DFT results

Formula  Symmetry  Functional  Average volume per atom [A^3/atom]
BiGaO2(CO3)  No. 19  r2SCAN+rVV10  12.7